(110)-oriented triclinic Ag2PdSnF8 surface (P-1, triclinic), top layer F, then F and F | r2SCAN | outer atoms move out from slab middle (F) -0.05 Å
(001)-oriented tetragonal Ba15SrCa4 surface (P4/mmm, tetragonal), top layer half a layer of BaSr, then 2 Ba | r2SCAN | outer atoms move out from slab middle (Ba) -0.11 Å | outer atoms move out from slab middle (Sr) -0.35 Å
(101)-oriented tetragonal YRu2P2 surface (I4/mmm, tetragonal), top layer P, then Ru | r2SCAN | outer atoms move out from slab middle (P) 0.05 Å
(112)-oriented tetragonal MgCdS2 surface (P-4m2, tetragonal), top layer MgCdS2, then MgCdS2 | r2SCAN | outer atoms move out from slab middle (S) 0.11 Å | outer atoms move out from slab middle (Cd) -0.42 Å | outer atoms move out from slab middle (Mg) -0.39 Å
Pd3Ge (Cmcm), (130) surface, ending in Ge over Pd | r2SCAN | outer atoms move out from slab middle (Ge) 0.00 Å
DyCu4Ag (F-43m), (100) surface, ending in half a plane of Ag over 2 Cu | r2SCAN | outer atoms move out from slab middle (Ag) -0.25 Å
Pd5AlSi (P4/mmm), (100) surface, ending in half a plane of Pd2Al over Pd3Si | r2SCAN | outer atoms move out from slab middle (Pd) -0.10 Å | outer atoms move out from slab middle (Al) -0.44 Å
(041)-oriented orthorhombic TlCuHfSe3 surface (Cmcm, orthorhombic), top layer half a layer of HfSe2, then Se | r2SCAN | outer atoms move out from slab middle (Hf) -0.34 Å